Simulation summary

DFT-PBEsol run on ZrTaPd10 (C2/m) (remark: without LO-TO splitting) finished: maximum zone-center phonon frequency (no LO-TO splitting) = 223 1/cm
DFT-HSE06 run on Ca2RuGaN (P4/mmm) (remark: without LO-TO splitting) finished: maximum zone-center phonon frequency (no LO-TO splitting) = 703 1/cm